Computed values

Task: estimate the r²SCAN+rVV10 result for CaCoSn [P4/nmm].
Answer: stiffness matrix element C11 125 GPa, stiffness matrix element C12 15.0 GPa, stiffness matrix element C13 29.0 GPa, stiffness matrix element C33 100 GPa, stiffness matrix element C44 22.9 GPa and stiffness matrix element C66 37.0 GPa

Q: What does r²SCAN give for Zr2TiNi3PdAs4 [Pm]?
A: The plasma frequency is 1.18 eV, the r.m.s. Fermi speed is 2.10 ×10⁵ m/s, the ρ0λ product is 79.0 ×10⁻¹⁶ Ω m², the smallest intraband plasma frequency is 0.93 eV, the maximum plasma energy ħω_p is 1.30 eV and the ρλ product along the best axis is 62.4 ×10⁻¹⁶ Ω m².

Q: What does r²SCAN+SOC give for Hf3PN6 [Cmc21] (remark: The undoped crystal's own electrons and holes change the coefficient by 10 μV/K or more up to 10²¹ per cm³ at 300 K, up to 10²¹ at 600 K and up to 10²¹ at 900 K, and the second set's often at heavier doping and lower temperature too. Those values, of which some even have their sign reversed, hang on the overlap, and on giving electrons and holes the same relaxation time. r2SCAN can close a real gap. HSE06 gives these bands no gap)?
A: The Sa (undoped, 300 K) is 77 uV/K, the Sa (undoped, 600 K) is 133 uV/K, the Sa (undoped, 900 K) is 177 uV/K, the b-axis Seebeck coefficient αb (undoped, T = 300 K) is 45 uV/K, the b-axis Seebeck coefficient αb (undoped, T = 600 K) is 76 uV/K and the b-axis Seebeck coefficient αb (undoped, T = 900 K) is 112 uV/K.

Q: What does r²SCAN+SOC give for Cs3PtH5 [P4/mbm]?
A: The electronic band gap at the r2SCAN+SOC level is 2.42 eV.

Q: What does PBEsol give for ZnAl2GeN4 [Pm] (at the lattice parameters of ZnAl2SnN4)?
A: The lowest optical-branch frequency at the BZ center (negative for an imaginary mode) is 140.7 cm^-1.

Task: estimate the LDA result for neutral Mo on the Se site (Mo(Se)) (site 7 of 8) in Ta2WMoSe8 [P1] (periodic cell with 24 atoms).
Answer: N(E) within ~0.4 eV of EF 0.382 states/eV per atom

Q: What does r²SCAN+SOC give for hole transport in CaGaGe [P63/mmc] (remark: The undoped crystal's own electrons and holes change the coefficient by 10 μV/K or more up to 10²¹ per cm³ at 300 K, up to 10²¹ at 600 K and up to 10²¹ at 900 K, and the second set's often at heavier doping and lower temperature too. Those values, of which some even have their sign reversed, hang on the overlap, and on giving electrons and holes the same relaxation time. r2SCAN can close a real gap. HSE06 gives these bands no gap)?
A: The Seebeck coefficient α for a doping density of 1e+18/cm³ at 900 K is -43 uV/K, the Seebeck coefficient α for a doping density of 1e+19/cm³ at 900 K is -43 uV/K, the Seebeck coefficient α for a doping density of 1e+20/cm³ at 900 K is -42 uV/K and the Seebeck coefficient α for a doping density of 1e+21/cm³ at 900 K is -31 uV/K.

Task: estimate the r²SCAN result for Sm2Sn2O7 [Fd-3m].
Answer: average Bader charge of Sm 2.23 e, average Bader charge of Sn 2.58 e and average Bader charge of O -1.37 e

Task: estimate the PBEsol+SOC result for Ti4WIr3 [I4/mmm].
Answer: a-axis plasma energy 3.9 eV and Drude plasma energy ħω_p in the c direction 2.5 eV

Q: What does r²SCAN+rVV10 give for Na2LiGdI6 [C2]?
A: The energy separation between the spin-up and spin-down valence band maxima is 0.08 eV and the opposite-spin CBM relative to the overall CBM is 0.77 eV.

Task: estimate the r²SCAN result for Zr5Ga3O [P63/mcm] (remark: metallic, and in good metals electrons carry most of the heat).
Answer: electronic thermal conductivity κe at 300 K estimated using the Wiedemann-Franz law 5.3 W m⁻¹ K⁻¹, B/G ratio 1.66, longitudinal wave velocity 5.88 km/s, sound velocity vT (shear mode) 3.40 km/s, average acoustic velocity 3.77 km/s, Debye characteristic temperature 430 K and lower limit of lattice thermal conductivity 1.0 W m⁻¹ K⁻¹

Q: What does PBEsol give for Mg4GeSn [R-3m]?
A: The isotropic shear modulus μ (Hill approximation) is 31.81 GPa, the E_VRH is 78.14 GPa, the elastic tensor component C11 is 86.57 GPa, the elastic tensor component C12 is 30.78 GPa, the elastic tensor component C13 is 25.12 GPa and the elastic tensor component C33 is 96.11 GPa.

Q: What does r²SCAN+U give for FeIn2O4 [I41/amd]?
A: The calculated minimum vertical gap between the valence and conduction bands is 0.56 eV.

Task: estimate the r²SCAN result for HfPdAu [C2/m].
Answer: DOS(EF) (with SOC) 0.31 per eV per atom

Q: What does r²SCAN give for LaAgSi [P63mc]?
A: The ε1 at 633 nm is 0.15 and the imaginary permittivity ε″ at 633 nm is 15.

Q: What does r²SCAN give for Y3Rh4Sn [R-3m]?
A: The average Bader charge of Y is 1.63 e, the average Bader charge of Rh is -1.27 e and the average Bader charge of Sn is 0.19 e.

Q: What does r²SCAN+U give for brownmillerite-type Sr2MnGaO5 (for T = 600 K)?
A: The frequency ω at which the normalized cumulative κL of 100 nm grains reaches 50% is 71 cm^-1 and the frequency ω at which the normalized cumulative κL of 100 nm grains reaches 90% is 374 cm^-1.

Task: estimate the r²SCAN with HSE06 band edges result for N-site Si (Si(N)) in CsLiCN2 [P2/c] (remark: further charges may be stable).
Answer: (+3/+2) defect level above the top of the valence band 1.17 eV, (+3/+2) defect level below the bottom of the conduction band 2.84 eV, (+2/+1) defect level above the top of the valence band 1.22 eV, (+2/+1) defect level below the bottom of the conduction band 2.79 eV, (0/−1) defect level above the top of the valence band 2.57 eV and (0/−1) defect level below the bottom of the conduction band 1.44 eV

Task: estimate the r²SCAN+U result for ZnSc2VO6 [P1].
Answer: EFG tensor eigenvalue Vzz for Zn 6.16 ×10²¹ V/m², Zn quadrupolar asymmetry parameter ηQ 0.04, abs(CQ) for Zn 18.2 MHz, highest ν_NQR(Zn) 5.45 MHz, EFG tensor eigenvalue Vzz for V 6.27 ×10²¹ V/m² and V quadrupolar asymmetry parameter ηQ 0.24

Task: estimate the r²SCAN result for AlW4Se8 [F-43m].
Answer: effective density of states in the valence band at 300 K 5.9e+20 cm⁻³, splitting between the top valence band and the next same-spin band 0.10 eV and ΔE to VB top of opposite spin 0.03 eV

Task: estimate the r²SCAN+SOC result for Tl2AgAlCl6 [P-3m1].
Answer: electronic band gap at the r2SCAN+SOC level 3.44 eV

Q: What does r²SCAN give for the (100) MnTi2O6 surface [Pnnm]?
A: The specific surface energy is 0.9 J m-2.

Task: estimate the r²SCAN+SOC result for the (101) Rh5Cu surface [P4/mmm] (5.2 Å thick layer) (remark: doubtful: it includes the strain energy of another functional's geometry).
Answer: specific surface energy 2.5 J m-2

Q: What does r²SCAN give for Sr3CaPd [C2/m]?
A: The L* (CIELAB colour) is 85, the a* value is -2, the b* value is 11 and the C* is 11.

Q: What does r²SCAN give for Ag2In2SiS6 [Cc]?
A: The vibrational free energy F_vib at T = 50 K is 37 meV/atom, the vibrational free energy F_vib at T = 100 K is 32 meV/atom, the vibrational free energy F_vib at T = 200 K is 11 meV/atom, the vibrational free energy F_vib at T = 298 K is -20 meV/atom, the vibrational free energy F_vib at T = 600 K is -155 meV/atom and the vibrational free energy F_vib at T = 1000 K is -393 meV/atom.

Task: estimate the r²SCAN result for A15 Nb3Ga (remark: has imaginary modes).
Answer: most imaginary phonon frequency -54 cm^-1 and highest phonon frequency ω_max 207 cm^-1

Q: What does r²SCAN+rVV10 give for amorphous Si62B21Zr17 oxide (remark: a learned potential made the glass)?
A: The density is 2.64 g/cc.

Q: What does r²SCAN give for MnPd6Zn5 [Cmmm]?
A: The density of states at the Fermi energy is 0.20 per eV per atom.

Q: What does r²SCAN give for the (02-21) Sr4SnO6 surface [R-3c] (terminated by O (out of Sr2O2), with O and Sr beneath, from the bulk band edges)?
A: The surface ionisation energy is 5.3 eV.

Q: What does r²SCAN+rVV10 give for Ta2PtSe6 [C2/m]?
A: The DOS(EF) (with SOC) is 0.33 per eV per atom.

Q: What does r²SCAN+rVV10 give for SnWSSe3 [P3m1] (at the lattice parameters of TiWSSe3)?
A: The lowest optical-branch frequency at the BZ center (negative for an imaginary mode) is 26.78 cm^-1.

Q: What does r²SCAN give for EuIrGa2 [Cmcm]?
A: The calculated energy gap is 0.0 eV.